Calculated properties

When LiCr$_3$O$_8$ (Pnnm) is calculated with r2SCAN+U+rVV10, the density is 3.56 g/cm³ and the energy above competing phases is 0 meV/atom.
We ran PBE on NaScPd$_2$ (Fm$\bar{3}$m) and found that its density is 6.50 g/cm³, its energy above competing phases is 184 meV/atom, its cohesive energy is 3.63 eV/atom and its states at Fermi level is 0.49 per eV per atom.